First-principles data

1. a-Ti$_{0.7}$Hf$_{0.3}$O$_{2}$/Ge heterojunction: dielectric-dependent PBE0 (remark: a learned potential made the glass; this method failed its lab check) theoretical insulator gap 4.917 eV
2. orthorhombic NiRu$_{2}$Al$_{3}$ (Pmma): r2SCAN, from the Fermi surface mean plasma frequency 4.46 eV
3. rhombohedral LaIr$_{3}$ (R$\bar{3}$m): r2SCAN nearest neighbours (Ir–Ir) 2.60 Å, nearest neighbours (La–Ir) 3.11 Å
4. orthorhombic YNbPt$_{2}$Sn$_{2}$ (Pmn2$_{1}$): r2SCAN energy above hull 0.0 meV/atom, cohesive energy 5.68 eV/atom, density 10.19 g/cm³, formation energy with spin-orbit coupling -0.938 eV/atom
5. K2NiF4-type Sr$_{2}$TiO$_{4}$, point defect Cl$_{O}$, site 4e at 0 0 0.16: r2SCAN with HSE06 band edges (remark: further charges may be stable) transition level above valence band (+1/0) 3.52 eV, transition level below conduction band (+1/0) 0.00 eV
6. orthorhombic SrBiO$_{2}$I (Cmcm), at 300 K: r2SCAN lattice thermal conductivity within one 100 nm grain (a) 2.7 W/(m K), lattice thermal conductivity within one 100 nm grain (b) 0.75 W/(m K), lattice thermal conductivity within one 100 nm grain (c) 4.1 W/(m K)
7. rhombohedral CoSc$_{7}$Br$_{12}$ (R$\bar{3}$): r2SCAN+rVV10 elastic constant (C15) 0.1 GPa
8. Sc4RuPt2 (R-3m): r2SCAN shear modulus 52.4 GPa, Young's modulus 138 GPa, Poisson ratio 0.31, density 8.34 g/cm³, hydrostatic bulk modulus 122 GPa, universal anisotropy index 0.50
9. orthorhombic KZnNpSe$_{3}$ (Cmcm): r2SCAN+rVV10 energy above hull 24 meV/atom, cohesive energy 4.06 eV/atom, density 5.72 g/cm³, formation energy with spin-orbit coupling -1.389 eV/atom
10. CuS₃SnY (P2₁/m, no. 11): r2SCAN rms displacement along one axis (S, 0 K) 5.3 pm, rms displacement along one axis (S, 300 K) 10.4 pm, rms displacement along one axis (Cu, 0 K) 5.4 pm, rms displacement along one axis (Cu, 300 K) 12.9 pm, rms displacement along one axis (Y, 0 K) 4.1 pm, rms displacement along one axis (Y, 300 K) 9.8 pm
11. orthorhombic Ba$_{2}$Ge$_{2}$Te$_{5}$ (Pna2$_{1}$): r2SCAN+rVV10 mean electron mass 0.49 m_e
12. Mn4P6ON12 (I-43m): r2SCAN and HSE06 strongest infrared line 1027 cm-1, strongest infrared line's intensity 13045 km/mol, total infrared intensity 27424 km/mol, highest polar longitudinal frequency 1157 cm-1
13. rhombohedral YRh$_{4}$Al$_{3}$ (R$\bar{3}$m): r2SCAN absorption of a small sphere in water (400 to 700 nm) 17 μm²/μm³, absorption of a small sphere in water (700 to 1350 nm) 4.9 μm²/μm³
14. monoclinic LiHBrCl (Cm): r2SCAN+rVV10 exfoliation energy without relaxing the layer 42.0 meV/Å², layer spacing in the crystal 6.06 Å, shortest contact between layers 2.23 Å
15. orthorhombic HfTa$_{3}$Ni$_{2}$ (Fmm2): r2SCAN interband ε2 (3 eV) 16, interband ε2 (5 eV) 11
16. triclinic Na$_{2}$AmF$_{6}$ (P$\bar{1}$): r2SCAN electron density of states mass 20 m_e, effective density of conduction states at 300 K 2.2e+21 per cm³, distance to the next conduction band of its spin 0.00 eV, distance to the conduction bottom of the other spin 1.86 eV, hole density of states mass 15 m_e, effective density of valence states at 300 K 1.4e+21 per cm³
17. Ga3AlN3As (Pm), +2.4% biaxial strain in the (001) plane: r2SCAN density of states within about 0.2 eV of the Fermi level 0.029 states/eV per atom, energy relative to the unstrained cell 13.52 meV/atom, mean in-plane stress, positive in tension 6.516 GPa
18. orthorhombic CuMnZrS$_{4}$(011) slab (Imma): r2SCAN adsorption energy of whole NH3 in r2SCAN -1.32 eV
19. monoclinic Ba$_{3}$NbV$_{2}$O$_{9}$ (Cm): r2SCAN+U bulk over shear modulus 1.53, longitudinal sound speed 6.77 km/s, transverse sound speed 4.00 km/s, mean sound speed 4.43 km/s, Debye temperature 562 K, minimum lattice thermal conductivity 1.5 W/(m K)
20. rocksalt ScP (Fm$\bar{3}$m), holes: HSE06 with spin–orbit coupling Seebeck coefficient at 900 K (doping 1e+18 per cm³) -13 μV/K, Seebeck coefficient at 900 K (doping 1e+19 per cm³) -13 μV/K, Seebeck coefficient at 900 K (doping 1e+20 per cm³) -11 μV/K, Seebeck coefficient at 900 K (doping 1e+21 per cm³) 7 μV/K
21. Fm-3m LiF(100) on Pm-3m SrTiO3(100): r2SCAN+rVV10 with HSE06 band edges valence offset (film less substrate) -2.78 eV, conduction offset (film less substrate) 5.73 eV
22. rhombohedral Mg$_{2}$Ni$_{3}$In$_{2}$ (R$\bar{3}$m): r2SCAN energy of formation -0.18 eV/atom
23. glassy (ZrO$_{2}$)$_{0.588}$(Bi$_{2}$O$_{3}$)$_{0.176}$(TiO$_{2}$)$_{0.235}$: r2SCAN+rVV10 (remark: a learned potential made the glass) electronic dielectric constant 4.85, static dielectric constant 26.3
24. KCu2NbSe4 (Ama2), Ho on Cu's site, site 4b at 0.25 0.39 0.25: HSE06 (remark: 4f levels left out) transition level above valence band (+2/+1) 0.97 eV, transition level below conduction band (+2/+1) 1.24 eV, transition level above valence band (+1/0) 1.52 eV, transition level below conduction band (+1/0) 0.69 eV, transition level above valence band (0/-1) 2.04 eV, transition level below conduction band (0/-1) 0.17 eV
25. monoclinic Mg$_{2}$Pd$_{2}$Al (C2/m): LDA (VWN) density of states within about 0.4 eV of the Fermi level 0.360 states/eV per atom
26. In2BiAs (I-42d), (110) surface: r2SCAN surface energy 0.41 J/m2
27. monoclinic Ag$_{2}$Ga$_{2}$Te$_{3}$S (C2): r2SCAN+rVV10 and r2SCAN largest clamped film e31f 0.33 C/m², largest harvesting figure 1.1 GPa
28. tetragonal LaNbO$_{4}$ (I4$_{1}$/a), point defect Eu$_{La}$, in the growth that favours it most: r2SCAN with HSE06 band edges (remark: further charges may be stable) formation energy with Fermi level at valence band top (charge 0) 0.07 eV, formation energy with Fermi level at valence band top (charge -1) 3.63 eV
29. triclinic Rb$_{3}$ZnF$_{6}$ (P$\bar{1}$), on the lattice of K3ZnF6: PET-MAD-S 1.6 (machine-learned potential) lowest optical phonon at the zone centre (negative if imaginary) 61.15 cm⁻¹
30. hexagonal MoP, -3% biaxial strain in the (11-20) plane: PET-OMat-S (machine-learned potential) energy relative to the unstrained cell 38.67 meV/atom, mean in-plane stress, positive in tension -14.05 GPa
31. Y4ZnInO (Cmcm): r2SCAN nearest neighbours (Y–O) 2.31 Å, nearest neighbours (Y–Zn) 2.98 Å, nearest neighbours (Y–In) 3.06 Å
32. cubic V$_{3}$Ir$_{4}$Al$_{8}$ (Pm$\bar{3}$m): r2SCAN magnetisation 0.40 T, spin polarisation at Fermi level 44 %